With r²SCAN, we obtain for V2CrB6 (space group P6/mmm) a bulk elastic modulus of 272 GPa. Calculations on SrZnInGe2 (space group Imm2) with PET-OMAD-S (machine-learned potential) yield a bulk elastic modulus of 52 GPa. With r²SCAN, we obtain for HfNiPtZn (space group #119) a bulk elastic modulus of 183 GPa. With GGA-PBEsol, we obtain for In₈Pt₆Si (space group #148) a bulk elastic modulus of 131 GPa. Calculations on MnPd9Zn2 (space group P4/mmm) with r²SCAN yield a bulk elastic modulus of 167 GPa. Calculations on AgCr₄GaS₈ (space group #216) with r²SCAN yield a bulk elastic modulus of 91 GPa. With HSEsol, we obtain for B₂₁W₅ (space group #176) a bulk elastic modulus of 311 GPa. Calculations on AgCaO₄P (space group #63) with r²SCAN yield a bulk elastic modulus of 103 GPa. Calculations on Al₃Pm (space group #194) with r²SCAN yield a bulk elastic modulus of 71 GPa. With r²SCAN, we obtain for Al₃CuNi (space group #156) a bulk elastic modulus of 132 GPa. Calculations on Ag2FeSiS4 (space group Pmn21) with r²SCAN yield a bulk elastic modulus of 65 GPa. With r²SCAN, we obtain for β-Ga₂O₃ a bulk elastic modulus of 182 GPa. Experimentally, it has a bulk modulus of 202 GPa (β). Calculations on ErLiSe₂ (space group #166) with r²SCAN yield a bulk elastic modulus of 46 GPa. With PET-OMat-S (machine-learned potential), we obtain for Cd5ZnS4Se2 (space group Cm) a bulk elastic modulus of 51 GPa. Calculations on NSr₃ (space group #193) with r2SCAN+rVV10 yield a bulk elastic modulus of 20 GPa. Calculations on In₃Rh₄Zn (space group #123) with r²SCAN yield a bulk elastic modulus of 178 GPa.